Computed values

Within r²SCAN, CsRb₃Pb₄I₁₂ (cesium rubidium lead iodide) (space group Pm) is found to have a cell volume of 897.6 Å³ and a number of formula units Z of 1. Within r²SCAN, NaRhS₂ (sodium rhodium sulfide) (space group R3̄m) is found to have a volume of the unit cell (hexagonal axes, 12 atoms) of 211.7 Å³. VCrB4 (space group P6/mmm) was studied in r²SCAN, where its volume of the conventional unit cell (Z = 1) equals 47.16 Å³. the Y-Cu-Al compound YCu₂Al₃ (space group P6/mmm) was studied in r2SCAN+SOC, where its unit cell volume equals 98.53 Å³, its number of formula units Z equals 1 and its volume per atom equals 16.42 Å³. Within r²SCAN, Ca₂CuGe₂ (calcium copper germanide) (space group C2/m) is found to have a unit cell volume (Z = 4) of 424.0 Å³. SrMg₂Se₃ (strontium magnesium selenide) (space group Cmc2₁) was studied in r²SCAN, where its unit cell volume equals 717.8 Å³, its number of formula units Z equals 4 and its volume per atom equals 29.91 Å³. CsBiOSe (space group P4/nmm) was studied in HSE06, where its unit cell volume equals 256.8 Å³, its number of atoms in the cell equals 8 and its volume per atom equals 32.10 Å³. Within EAM (force field), MoFe2Pt3 (space group P4/mmm) is found to have a unit cell volume of 82.75 Å³ and a number of atoms in the cell of 6. the Fe-Pb compound FePb₂ (space group I4/mcm) was studied in r²SCAN, where its unit-cell volume equals 275.2 Å³ and its number of formula units Z equals 4. B₆O (space group R3̄m) was studied in r2SCAN+D4, where its unit cell volume (hexagonal axes) equals 304.9 Å³ and its number of formula units Z equals 6. Within r2SCAN+SOC, MoPAs (space group C2/m) is found to have a volume of the conventional unit cell (12 atoms) of 188.7 Å³. Within r²SCAN, Pd₁₂AuSb₃ (palladium gold antimonide) (space group P4/mmm) is found to have a volume of the unit cell of 257.3 Å³, a number of formula units Z of 1 and a volume per atom of 16.08 Å³. Within PBE, monoclinic Cr₃Te₄ is found to have a unit-cell volume (14 atoms) of 346.5 Å³ and a volume per atom of 24.75 Å³. Within PBEsol, LiYSe₂ (lithium yttrium selenide) (space group R3̄m) is found to have a volume of the conventional unit cell (hexagonal axes) of 266.8 Å³ and a number of atoms in the cell of 12. Within BEEF-vdW, TiInSeS (space group R3m) is found to have a volume of the conventional unit cell (hexagonal axes, Z = 3) of 274.7 Å³. Within r²SCAN, Li4Tl3Pb (space group I4/mmm) is found to have a cell volume V (16 atoms) of 336.3 Å³ and a volume per atom of 21.02 Å³. NaInS₂ (sodium indium sulfide) (space group R3̄m) was studied in r2SCAN+rVV10, where its volume of the conventional unit cell (hexagonal axes, Z = 3) equals 247.0 Å³. CaCu₂SiS₄ (space group I4̄2m) was studied in r²SCAN, where its volume of the unit cell (Z = 2) equals 313.3 Å³ and its volume per atom equals 19.58 Å³. ordered WSe₀.₈S₁.₂ (space group R3m) was studied in r2SCAN+D4, where its conventional cell volume (hexagonal axes) equals 865.8 Å³, its number of atoms in the cell equals 45 and its volume per atom equals 19.24 Å³. Within LDA, Cd₄S₃Se (space group P3m1) is found to have a volume of the conventional unit cell of 201.5 Å³ and a number of formula units Z of 1. Within r2SCAN+D3(BJ)-ATM, spinel Y2CdS4 (space group Fd-3m) is found to have a unit cell volume of 1408 Å³ and a number of atoms in the cell of 56. the Al-Cd-Pt-In compound AlCdPt₂In₂ (space group P4̄m2) was studied in r²SCAN, where its unit-cell volume (Z = 1) equals 124.0 Å³. Within r2SCAN+U, Ba₄UPu₃O₁₂ (barium uranium plutonium oxide) (space group P1̄) is found to have a volume of the conventional unit cell (20 atoms) of 341.8 Å³. Within PBEsol, Ag₄AlGa₃Te₈ (silver aluminum gallium telluride) (space group Cm) is found to have a cell volume V of 964.9 Å³ and a number of atoms in the cell of 32. Within PET-OMat-S (machine-learned potential), the Co-Cu-Al compound Co₂Cu₂Al (space group I4/mmm) is found to have a unit cell volume of 115.5 Å³ and a number of formula units Z of 2. Within r²SCAN, half-Heusler NbIrGe is found to have a unit cell volume (Z = 4) of 214.6 Å³. Cd₃Hg₃S₅Se (space group P3m1) was studied in r²SCAN, where its unit cell volume equals 316.6 Å³ and its number of atoms in the cell equals 12. Sc₂Al₂CO₄ (space group R3m) was studied in r2SCAN+rVV10, where its cell volume (hexagonal axes, Z = 3) equals 293.5 Å³. the Sc-Ti-Ni compound ScTiNi₄ (space group F4̄3m) was studied in r²SCAN, where its volume of the unit cell equals 307.4 Å³, its number of formula units Z equals 4 and its volume per atom equals 12.81 Å³. Y3Ni2Cu (space group P4/mmm) was studied in HSE06, where its cell volume equals 119.4 Å³, its number of atoms in the cell equals 6 and its volume per atom equals 19.90 Å³. Within PBEsol, Hf₂TiSi₂ (hafnium titanium silicide) (space group P4/mbm) is found to have a volume of the conventional unit cell (10 atoms) of 167.9 Å³. Within r2SCAN+rVV10, RbSnBSe₃ (space group Cm) is found to have a unit cell volume of 375.4 Å³ and a number of formula units Z of 2.